DFT results

TeO2 in Fdd2, at 15 GPa / PBEsol / lowest optical phonon frequency at Γ (imaginary shown as negative): 141.5 1/cm
La2Pd4ZnAl3 in P-4m2 / r²SCAN / average Bader charge of La: 1.57 e / average Bader charge of Pd: -1.85 e / average Bader charge of Zn: 0.10 e / average Bader charge of Al: 1.39 e
Pd5Cu5Au2 in C2/m / r²SCAN / average interband ε₂ between 800 and 2500 nm: 32
Zn4SSe2Te in Pmm2 / WC (remark: without LO-TO splitting) / highest phonon wavenumber at q = 0 (without LO–TO splitting): 300 1/cm
Mg5NiAu6 in Immm / r²SCAN / resistivity–mean free path product along the worst axis: 12.9 ×10⁻¹⁶ Ω m²
CaCu3Mn2Ti2O12 in Im-3, configurationally random alloy / HSE06 / theoretical energy gap: 1.6 eV
VMn2Ni9 in P4/mmm / r²SCAN / theoretical energy gap: 0.0 eV
TaVO5 in P21/c, antisite vanadium on the Ta sublattice, Wyckoff position 4e at (0.06, 0.25, 0.36) / HSE06 / trap level Et − Ev (0/1-): 2.08 eV / trap depth Ec − Et (0/1-): 1.53 eV / trap level Et − Ev (1-/2-): 2.85 eV / trap depth Ec − Et (1-/2-): 0.75 eV
AgRh(SO4)2 in C2/m / r2SCAN + spin-orbit coupling / intrinsic Seebeck coefficient at 900 K: -155 μV K⁻¹
In2Al5As4Sb3 in R3m / revPBE0+SOC / theoretical smallest direct gap: 0.725 eV
Zn6HfO8 in Fm-3m / HLE16 / electron effective mass m*: 0.29 m_0
ScNbMo14 in Cmmm / r²SCAN / dNN(Mo–Mo): 2.68 Å / minimum Nb–Mo interatomic distance: 2.75 Å / minimum Sc–Mo interatomic distance: 2.75 Å
WMo2O8 in P-3m1, (0001) plane strained biaxially by -3% / r2SCAN+rVV10 / cell length a: 5.467 Å / cell parameter along the c axis: 6.351 Å / volumetric mass density: 5.087 g/cc / average nearest-neighbour interatomic distance: 1.783 Å / shortest bond length from O to its first coordination sphere: 1.722 Å / maximum distance from O to its first-shell neighbors: 1.911 Å
Rb3TaS6 in P21 / rev-vdW-DF2 / volumetric mass density: 3.76 g/cc / decomposition energy ΔEd (compound minus competing phases): 62 meV/atom / density of states at the Fermi energy: 0.44 per eV per atom
Ga5P4Sb in Imm2, (100) plane strained biaxially by +1% / GFN1-xTB (tight binding) / lowest optical phonon frequency at Γ (imaginary shown as negative): 41.67 1/cm
Y2Zn3Ga4Al in P-4m2 / r²SCAN / shear modulus: 51.6 GPa / tensile modulus: 129 GPa / Poisson's ratio ν: 0.25 / volumetric mass density: 6.23 g/cc / bulk modulus B: 86.0 GPa / universal anisotropy index (5G_V/GR + KV/KR − 6): 0.05
CSb3 in P321 / r2SCAN+rVV10 / formation energy per atom: 0.0 eV per atom
Sr2Cu4InGa3 in P-4m2 / r²SCAN / resistivity–mean free path product along the worst axis: 25.8 ×10⁻¹⁶ Ω m²
RbHg2FeF8 in P-1 / HSE06 / magnitude of the largest Fe magnetic moment within atomic spheres: 4.08 Bohr magnetons / magnitude of the largest F magnetic moment within atomic spheres: 0.10 Bohr magnetons
CsKZrS3 in C2/c, Tb_K / r2SCAN+rVV10 with HSE06 band edges (remark: further charges may be stable) / PL FWHM (300 K, hole capture, initial charge +1): 0.41 eV
KUGeO5 in C2/c / r2SCAN+U / DOS effective mass md* of the conduction band: 5.7 m_0 / conduction-band effective DOS at room temperature: 3.4e+20 cm⁻³ / gap to the next-higher conduction band in the same spin channel: 0.05 eV / hole DOS effective mass: 39 m_0 / VB effective density of states at room temperature: 6.2e+21 cm⁻³ / valence-band separation Ev1 − Ev2 within the VBM spin channel: 1.08 eV
Ni8PtGe2 in Immm / r²SCAN / resistivity–mean free path product along the worst axis: 18.1 ×10⁻¹⁶ Ω m² / current spin polarization: 18 %
Nb0.5Ta0.5N in P-6m2, configurationally random alloy / r²SCAN / mixing energy: -2.9 meV/atom / Ω (regular solution model): -0.023 eV per shared site / volumetric mass density: 11.59 g/cc / volume in excess of the Vegard's law prediction: 0.0 %
Sc8CN3 in R-3m / r²SCAN / volume per atom: 16 A^3/atom